Simulation summary

formula; space group; system; method; remark; electron effective mass m* [m0]
Al4AsSb3; P-4m2; -; HLE17; -; 0.12
O₉Ta₂Zn₄; P3̄c1; carriers: electrons; HSE06 with spin-orbit coupling where it matters, over all directions; -; 0.53
Cs₂F₇KZn₂; I4/mmm; -; r2SCAN; -; 0.48
δ-Eu₂O₇Si₂; Pnma; -; r2SCAN; -; 18.00
Cu₃Er₂RbSe₅; Cmcm; -; r2SCAN; -; 0.53
K2Ru(NO)(NO2)2Cl3; P21/m; -; r2SCAN; -; 9.60
Mg2PbH6; P-31m; -; r2SCAN; -; 0.31
F₈Sc₂Sr; C2/m; -; r2SCAN; -; 5.30
LiMnNaTe₂; P3m1; -; r²SCAN+rVV10; -; 1.50
PdF2; P3121; -; r2SCAN; -; 3.20
CaLi₂O₇P₂; R32; -; r2SCAN; -; 0.62
CuPS₄Sr; I4̄; -; r²SCAN+rVV10; -; 2.40
FHfN; R3̄m; -; BLYP; -; 1.02
CsAgPtF6; P312; -; PBEsol; -; 3.21
PbSrSbBr; R3m; -; rev-vdW-DF2; -; 0.23
AgBHg₂S₄; Pmn2₁; -; r2SCAN; -; 0.15
Ca2BiSbO6; R-3; -; SCAN+rVV10; -; 0.60
Na3PtO4; P2/c; -; r2SCAN; -; 25.00
IrO₁₂Sc₆; R3̄; -; r2SCAN; -; 33.00
Cl₆NaPaTl; P3̄1c; -; r²SCAN+rVV10; -; 38.00
BiCsI₆Li₂; R3̄; -; r²SCAN+rVV10; -; 2.60
Pd₃Rb₂S₄; Fmmm; -; r2SCAN; -; 1.10
C₃H₉ClOPdS; P2₁/c; -; r²SCAN+rVV10; -; 9.10
Bi₂O₅S; P1; P = 5 GPa; mBJ; -; 0.81
PbS₄Sb₂; R3̄m; -; r²SCAN+rVV10; -; 0.24
Cl₃GaLi; Pnma; -; r2SCAN; -; 2.50
C₃₀H₂₀Cd₃N₁₄S₁₂; P1̄; -; r²SCAN+rVV10; -; 42.00
AgC₄N₃; Ima2; -; r²SCAN+D3(BJ); doubtful; 3.51
CsGaO₆Se₂; C2/m; -; r2SCAN; -; 4.20
Fe₂S₄V; Cm; -; r2SCAN; -; 1.50
Br₃K₂Na; I4/mmm; -; TM; -; 0.37
CuO₄Sr; P1̄; -; r2SCAN; -; 2.90